Simulation summary

## Ag3GaSn4Sr2 (P-4m2)
DFT (PBEsol) results
unit-cell volume (Z = 1): 246.0 Å³

## O24Ti7Zr5 (Pc)
HSE06 hybrid DFT results
unit-cell volume (Z = 2): 766.8 Å³

## GeTa (P-6m2)
PET-OMAD-S (machine-learned potential) results
unit-cell volume (2 atoms): 32.89 Å³

## CoFeHfSc (F-43m)
r2SCAN meta-GGA results
unit-cell volume: 246.4 Å³
number of atoms in the cell: 16
volume per atom: 15.40 Å³

## CrO4Re (C2/m)
r2SCAN+U results
unit-cell volume: 247.0 Å³
number of atoms in the cell: 24
volume per atom: 10.29 Å³

## K3Pa2PuSe6 (C2/m)
r2SCAN+rVV10 results
unit-cell volume (Z = 2): 702.0 Å³

## AsCsZn (P-6m2)
vdW-DF3-opt2 results
unit-cell volume (Z = 1): 89.75 Å³

## YTiSb (P4/nmm)
DFT (PBEsol) results
unit-cell volume: 135.0 Å³
number of formula units Z: 2

## AsBaFTe2 (C2/m)
PET-MAD-S 1.6+D3(BJ) (machine-learned potential) results
remark: doubtful: it relaxed to a cell whose proportions differ from the given one's by over 8%
unit-cell volume (Z = 4): 571.5 Å³

## Pd4CuAu (C2/m)
DFT (PBEsol) results
unit-cell volume: 175.0 Å³
number of formula units Z: 2
volume per atom: 14.58 Å³

## CMgTi2 (R-3m)
DFT (PBEsol) results
unit-cell volume (hexagonal axes, Z = 3): 180.4 Å³

## Au3Pd (Pmmn)
DFT (PBE) results
unit-cell volume: 139.9 Å³
number of formula units Z: 2
volume per atom: 17.49 Å³

## AsCa4K4P3 (Amm2)
r2SCAN meta-GGA results
unit-cell volume: 765.8 Å³
number of atoms in the cell: 24

## Tl4CdPu3O12 (Im-3m)
r2SCAN meta-GGA results
unit-cell volume: 628.0 Å³
number of formula units Z: 2

## C3V2W (P-62c)
PET-OMAD-S (machine-learned potential) results
unit-cell volume: 113.0 Å³
number of formula units Z: 2

## CaCl2 (Pa-3)
r2SCAN meta-GGA results
unit-cell volume (Z = 4): 310.8 Å³

## CrNiPt2 (I-4m2)
SevenNet-l3i5 (machine-learned potential) results
unit-cell volume (Z = 2): 110.0 Å³
volume per atom: 13.75 Å³

## CO8Si2Sn (Immm)
DFT (PBE) results
unit-cell volume (24 atoms): 223.7 Å³
volume per atom: 9.322 Å³

## Ni4ZnZr (F-43m)
SevenNet-0 (machine-learned potential) results
unit-cell volume (24 atoms): 311.7 Å³
volume per atom: 12.99 Å³

## Li4MgSi (P6/mmm)
r2SCAN meta-GGA results
unit-cell volume (Z = 1): 96.12 Å³

## Y2Co2Al (Immm)
DFT (PBEsol) results
unit-cell volume (Z = 2): 178.1 Å³

## Te2SeO7 (Pmn21)
r2SCAN+D3(BJ) results
unit-cell volume: 304.3 Å³
number of atoms in the cell: 20

## CaTh(AsO4)2 (I-4m2)
r2SCAN meta-GGA results
unit-cell volume: 335.0 Å³
number of formula units Z: 2

## TaW3 (P2/m)
r2SCAN+rVV10 results
unit-cell volume (Z = 1): 64.48 Å³

## InSn (Fd-3m)
vdW-DF2 results
unit-cell volume (32 atoms): 1096 Å³

## CaO6Ru2Sr (Imm2)
SevenNet-l3i5 (machine-learned potential) results
unit-cell volume: 244.6 Å³
number of formula units Z: 2

## Co2InY3 (P4/mmm)
r2SCAN meta-GGA results
unit-cell volume: 132.0 Å³
number of formula units Z: 1

## CaSb4Sr (P-1)
HISS results
remark: doubtful: it relaxed to a cell whose proportions differ from the given one's by over 8%
unit-cell volume: 371.9 Å³
number of formula units Z: 2

## I6SbSc (R3)
PBE+D3(BJ) results
unit-cell volume (hexagonal axes, Z = 3): 932.0 Å³

## Ir3Mn (Pm-3m)
r2SCAN meta-GGA results
unit-cell volume (4 atoms): 55.72 Å³

## In2CaGe (Fm-3m)
DFT (PBEsol) results
unit-cell volume (16 atoms): 394.1 Å³

## AlHf2Ti (P4/mmm)
r2SCAN meta-GGA results
unit-cell volume: 77.36 Å³
number of formula units Z: 1